First-principles data

Compound  Symmetry  Case  Theory  Remark  Result
theta-aluminum(III) oxide  -  substitutional hafnium impurity at the aluminum site next to a substitutional nitrogen impurity at the oxygen site  HSE06  the host may rearrange around Hf_Al–N_O(+3)  association energy (energy released on pairing) for EF at the VBM -1.58 eV
rutile SnO2  P42/mnm  F on O's site next to a vacancy of Sn  r2SCAN  F_O–v_Sn can rearrange into a lower defect; v_Sn can rearrange into a lower defect  association energy (energy released on pairing) for F_O^{+1} + V_Sn^{-3} ⇌ (F_O-V_Sn)^{-2} 2.42 eV
diamond-cubic germanium  Fd-3m, no. 227  substitutional boron dopant next to a substitutional nitrogen dopant  HSE06  -  association energy (energy released on pairing) for B_Ge^{-1} + N_Ge^{+1} ⇌ (B_Ge-N_Ge)^{0} 0.07 eV; association energy (energy released on pairing) for B_Ge^{-1} + N_Ge^{0} ⇌ (B_Ge-N_Ge)^{-1} -0.21 eV; association energy (energy released on pairing) for B_Ge^{-1} + N_Ge^{-1} + e⁻ ⇌ (B_Ge-N_Ge)^{-3} -0.44 eV; association energy (energy released on pairing) for B_Ge^{-1} + N_Ge^{-1} + 2 e⁻ ⇌ (B_Ge-N_Ge)^{-4} -0.41 eV
diamond cubic elemental silicon  -  substitutional germanium dopant next to a lithium interstitial  HSE06  -  association energy (energy released on pairing) for Ge_Si^{0} + Li_i^{+1} ⇌ (Ge_Si-Li_i)^{+1} 0.02 eV
monoclinic zirconium(IV) oxide  P21/c, no. 14  substitutional germanium impurity at the zirconium site next to a zirconium vacancy  HSE06  Ge_Zr–v_Zr(-4) may not be converged; v_Zr can rearrange into a lower defect  association energy (energy released on pairing) for Ge_Zr^{0} + V_Zr^{-4} ⇌ (Ge_Zr-V_Zr)^{-4} 0.58 eV
alpha-quartz silicon(IV) oxide  P3221, no. 154  substitutional arsenic impurity at the silicon site next to the oxygen self-interstitial  HSE06  -  association energy (energy released on pairing) for EF at the VBM -1.02 eV; association energy (energy released on pairing) for EF at midgap 2.74 eV; association energy (energy released on pairing) for neutral pair from neutral constituents 2.27 eV
zinc-blende gallium monoarsenide  -  substitutional beryllium impurity at the gallium site next to a substitutional zinc impurity at the gallium site  HSE06  -  association energy (energy released on pairing) for EF at the VBM -0.29 eV; association energy (energy released on pairing) for EF at midgap -0.29 eV; association energy (energy released on pairing) for EF at the CBM -0.29 eV; association energy (energy released on pairing) for neutral pair from neutral constituents -0.29 eV
wurtzite AlN  P63mc  Ga on Al's site next to Ga on Al's site  PBE0  -  association energy (energy released on pairing) for Ga_Al^{0} + Ga_Al^{0} ⇌ (Ga_Al-Ga_Al)^{0} -0.01 eV
hexagonal La2O3  P-3m1  F on O's site next to a vacancy of O  HSE06  -  association energy (energy released on pairing) for Fermi level at the host's own trapped hole's level -0.42 eV; association energy (energy released on pairing) for EF at midgap -0.42 eV
zinc-blende indium monophosphide  -  substitutional magnesium impurity at the indium site next to a substitutional selenium impurity at the phosphorus site  r2SCAN  -  association energy (energy released on pairing) for Mg_In^{-1} + Se_P^{+1} ⇌ (Mg_In-Se_P)^{0} 0.53 eV
α-quartz germanium(IV) oxide  -  substitutional phosphorus impurity at the germanium site next to an oxygen vacancy  HSE06  the host may rearrange around P_Ge(-1)  association energy (energy released on pairing) for P_Ge^{-1} + V_O^{0} ⇌ (P_Ge-V_O)^{-1} 0.02 eV
hafnon (hafnium(IV) silicate)  -  substitutional lanthanum impurity at the hafnium site next to a silicon-on-hafnium antisite defect  PBE0  the host may rearrange around La_Hf–Si_Hf(+1)  association energy (energy released on pairing) for La_Hf^{0} + Si_Hf^{+1} ⇌ (La_Hf-Si_Hf)^{+1} 1.06 eV